Computed values

r2SCAN+U shifted to the HSE06 gap gives Yb2CoRhO6 in C2/m a refractive index at 589 nm (at 4° from c) of 2.80, a refractive index at 589 nm (along b) of 3.22 and a refractive index at 589 nm (nearly perpendicular to the bc plane) of 3.23.
r2SCAN+rVV10 shifted to the HSE06 gap predicts that MgH2Cl2 in C2/m has a refractive index at 589 nm (at 13° from c) of 1.57, a refractive index at 589 nm (along b) of 1.59 and a refractive index at 589 nm (at 14° from a) of 1.62.
r2SCAN shifted to the HSE06 gap predicts that Rb3LaV2O8 in P21/m has a refractive index at 589 nm (along b) of 1.88, a refractive index at 589 nm (at 17° from a) of 1.88 and a refractive index at 589 nm (at 16° from c) of 1.90.
r2SCAN shifted to the HSE06 gap predicts that BaHf4N6 in Cmcm has a refractive index at 589 nm (along a) of 3.20, a refractive index at 589 nm (along b) of 3.09 and a refractive index at 589 nm (along c) of 2.94.
r2SCAN+U+rVV10 shifted to the HSE06 gap predicts that RbBa2CrCl8 in P-1, no. 2 has a refractive index at 589 nm (at 30° from b) of 1.80, a refractive index at 589 nm (at 22° from a) of 1.83 and a refractive index at 589 nm (at 18° from c) of 1.85.
r2SCAN shifted to the HSE06 gap predicts that Sr2InPuO6 in P2_1/c, no. 14 has a refractive index at 589 nm (at 8° from c) of 2.05, a refractive index at 589 nm (along b) of 2.07 and a refractive index at 589 nm (nearly perpendicular to the bc plane) of 2.08.
r2SCAN shifted to the HSE06 gap gives TiP2O7 in P2_1, no. 4 a refractive index at 589 nm (at 31° from c) of 1.76, a refractive index at 589 nm (along b) of 1.81 and a refractive index at 589 nm (at 16° from a) of 1.82.
r2SCAN+rVV10 shifted to the HSE06 gap gives Sr8CaP6 in R-3 a refractive index at 589 nm (across c) of 3.66 and a refractive index at 589 nm (along c) of 3.12.
r2SCAN+rVV10 shifted to the HSE06 gap predicts that C18H28N2Si2 in P-1, no. 2 has a refractive index at 589 nm (at 23° from c) of 1.58, a refractive index at 589 nm (at 22° from a) of 1.78 and a refractive index at 589 nm (at 34° from b) of 2.02.
r2SCAN shifted to the HSE06 gap gives Cs2TlSbF6 in R3, no. 146 a refractive index at 589 nm (across c) of 1.71 and a refractive index at 589 nm (along c) of 1.68.
r2SCAN+U shifted to the HSE06 gap gives BaNdFe2O5 in Pmma a refractive index at 589 nm (along a) of 2.31, a refractive index at 589 nm (along b) of 2.27 and a refractive index at 589 nm (along c) of 2.26.
r2SCAN+U shifted to the HSE06 gap predicts that V2(HPO4)3(PO4) in P1, no. 1 has a refractive index at 589 nm (nearly perpendicular to the ab plane) of 2.10, a refractive index at 589 nm (at 14° from b) of 2.18 and a refractive index at 589 nm (at 28° from a) of 2.31.
r2SCAN shifted to the HSE06 gap predicts that CsTl(SO4)2 in P-3, no. 147 has a refractive index at 589 nm (across c) of 1.69 and a refractive index at 589 nm (along c) of 1.73.
r2SCAN shifted to the HSE06 gap with spin–orbit coupling gives ordered Ba0.5Ca0.5PbCl4 in Pmmm, no. 47 a refractive index at 589 nm (along a) of 2.01, a refractive index at 589 nm (along b) of 2.02 and a refractive index at 589 nm (along c) of 2.01.
r2SCAN+rVV10 shifted to the HSE06 gap gives MgH4S2Cl2 in C2/m, no. 12 a refractive index at 589 nm (at 43° from a) of 1.71, a refractive index at 589 nm (along b) of 1.78 and a refractive index at 589 nm (at 45° from c) of 1.81.
r2SCAN+rVV10 shifted to the HSE06 gap gives Rb2Sc2NpS6 in C2/m, no. 12 a refractive index at 589 nm (perpendicular to the ab plane) of 2.10, a refractive index at 589 nm (at 4° from a) of 2.33 and a refractive index at 589 nm (nearly perpendicular to the ac plane) of 2.33.
r2SCAN shifted to the HSE06 gap gives orthorhombic Gd2TiO5 a refractive index at 589 nm (along a) of 2.09, a refractive index at 589 nm (along b) of 2.14 and a refractive index at 589 nm (along c) of 2.11.
r2SCAN+rVV10 shifted to the HSE06 gap gives C4H5N3O2 in P2_1/c, no. 14 a refractive index at 589 nm (at 36° from a) of 1.45, a refractive index at 589 nm (along b) of 1.77 and a refractive index at 589 nm (at 48° from c) of 1.83.
r2SCAN+rVV10 shifted to the HSE06 gap gives KHg2InSe4 in I222, no. 23 a refractive index at 589 nm (along a) of 3.04, a refractive index at 589 nm (along b) of 2.83 and a refractive index at 589 nm (along c) of 2.38.
r2SCAN shifted to the HSE06 gap gives TlSrAlF6 in Imma, no. 74 a refractive index at 589 nm (along a) of 1.57, a refractive index at 589 nm (along b) of 1.56 and a refractive index at 589 nm (along c) of 1.57.
r2SCAN shifted to the HSE06 gap with spin–orbit coupling predicts that La2GeAt2 in P-3m1, no. 164 has a refractive index at 589 nm (across c) of 2.16 and a refractive index at 589 nm (along c) of 2.94.
r2SCAN shifted to the HSE06 gap gives Cu2CdSiS4 in I-42m, no. 121 a refractive index at 589 nm (across c) of 2.65 and a refractive index at 589 nm (along c) of 2.67.
r2SCAN shifted to the HSE06 gap predicts that Na2BaRuF8 in P2/m, no. 10 has a refractive index at 589 nm (at 41° from c) of 1.50, a refractive index at 589 nm (along b) of 1.52 and a refractive index at 589 nm (at 41° from a) of 1.56.
Measurements on SiO2 (phase not stated) find a refractive index of 1.544 (in the basal plane, birefringent crystal). Measurements on SiO2 (quartz, P3121) find a refractive index of 1.54 (single crystal, at 1000 nm, along c). r2SCAN shifted to the HSE06 gap gives SiO2 in I-4, no. 82 a refractive index at 589 nm (across c) of 1.43 and a refractive index at 589 nm (along c) of 1.44.